First-principles data

Calculations on Ca1 N2 Ta1 (P6_3/mmc, #194) (wavelength: 555, thickness: 200) with DFT-PBEsol yield a minimum ħω_p over polarizations of 4.28 eV, a ratio of the second-largest to the largest principal plasma energy of 1, an optical transmission window width above the lowest-energy plasmon of 0.00 eV, a reflectance R at λ = 555 nm of 21 %, a plasmonic quality factor −ε1/ε2 at 555 nm of 0.00 and a CIE 1976 lightness (L*) of 55.
With r2SCAN+U, we obtain for vanadium trifluoride (I4/mcm, #140) a theoretical density of 3.25 g/cm3 and an energy relative to competing phases of 9 meV per atom. Experimentally, VF3 (hexagonal, R-3c) has a density of 3.363 g/cm³.
Calculations on Al3 B2 O20 P5 (P2_1, #4) with DD-r2SCANH yield a minimum direct energy gap less the fundamental gap with the dielectric-dependent hybrid DD-r²SCANH of 0.06 eV.
With DFT (r2SCAN), we obtain for Al3 Ti1 Y2 (R-3m, #166) a formation energy from the elements of -0.49 eV atom⁻¹.
With r2SCAN+rVV10, we obtain for I3 Os1 Pr3 (P2_1/m, #11) (remark: 4f levels left out) a calculated energy gap of 0.20 eV.
With DFT (r2SCAN), we obtain for Os4 Yb1 Zr1 (P-3m1, #164) a formation energy from the elements of -0.32 eV atom⁻¹.
Calculations on Al1 As2 Li1 Mg1 (P-4m2, #115) with r2SCAN+rVV10 yield a magnetic moment of 0.00 μB per atom.
Calculations on B2 Be1 S4 (I-42m, #121) with r2SCAN, quasi-harmonic to first order yield an average linear CTE at 300 K (r2SCAN) of 6.1 ppm/K, a mean linear CTE (300–1000 K, r2SCAN) of 8.1 ppm/K and a r2SCAN Grüneisen parameter γ at 300 K of 0.85.
Calculations on Ge1 Li2 Mn1 O4 (Pmn2_1, #31) with DFT (r2SCAN) yield a calculated Eg (direct) of 2.40 eV.
With DFT (LDA), we obtain for Al3 As1 P2 (P3m1, #156) an electron effective mass m* of 0.32 m_e.
Calculations on chalcopyrite-ordered Ga2SbAs with DFT (r2SCAN) yield a theoretical density of 5.44 g/cm3, an energy relative to competing phases of 17 meV per atom and an E_coh of 3.10 eV atom⁻¹.
Calculations on Ca1 Co4 Mn1 (Cmmm, #65) with DFT (r2SCAN) yield a theoretical density of 6.13 g/cm3, an E_coh of 4.01 eV atom⁻¹ and a DOS at EF of 0.48 per eV per atom.
With r2SCAN+rVV10, we obtain for Ag1 Bi2 Nd1 (P4/nmm, #129) a theoretical density of 10.25 g/cm3, an energy relative to competing phases of -20 meV per atom and a DOS at EF of 0.31 per eV per atom.
Calculations on dolomite CaMgC2O6 (R-3) with SCAN (remark: doubtful) yield a hole effective mass (harmonic mean over directions) of 4.242 m_e.
With WC, we obtain for elemental silicon a compression modulus of 94 GPa. In experiments on it, the bulk modulus is 97.8 GPa.
Calculations on TiS2 (I41/amd) with TPSS (remark: doubtful) yield an electronic DOS in a window of about ±0.2 eV centered on the Fermi energy of 0.131 states/eV per atom.